Computed values

| formula | symmetry | theory | result |
|---|---|---|---|
| NH₄NaNi₃(P₂O₇)₂·2H₂O | No. 15 | r²SCAN+U | mean Bader effective charge Q_B of Na 0.89 e; mean Bader effective charge Q_B of Ni 1.44 e; mean Bader effective charge Q_B of P 3.87 e; mean Bader effective charge Q_B of O -1.50 e; mean Bader effective charge Q_B of N -1.18 e; mean Bader effective charge Q_B of H 0.57 e |
| Pd4AuSb | C2/m | r2SCAN | mean Bader effective charge Q_B of Pd -0.11 e; mean Bader effective charge Q_B of Au -0.23 e; mean Bader effective charge Q_B of Sb 0.66 e |